TaPt2Cu (I4/mmm, #139); r2SCAN+SOC; unit cell volume (8 atoms) 117.9 Å³; volume per atom 14.74 Å³
Rb2Be8As5P (P2/m, #10); r²SCAN; unit cell volume 282.8 Å³; number of atoms in the cell 16
Sc3VC3 (Cmcm, #63); r²SCAN; unit cell volume (Z = 4) 385.8 Å³
BaMgS2O8 (R-3, #148); HSE; unit cell volume (hexagonal axes) 462.5 Å³; number of atoms in the cell 36
HfMnPt2 (P4/mmm, #123); SCAN+rVV10; unit cell volume (4 atoms) 60.50 Å³
manganese monosilicide (MnSi) (P63/mmc, #194); GGA-PBE; unit cell volume (4 atoms) 68.42 Å³; volume per atom 17.10 Å³
PdO2 (Pnnm); r2SCAN+rVV10; unit cell volume (Z = 2) 62.10 Å³; volume per atom 10.35 Å³
MgCaZn3O5 (Imm2, #44); SevenNet-l3i5 (machine-learned potential); unit cell volume (Z = 2) 266.8 Å³; volume per atom 13.34 Å³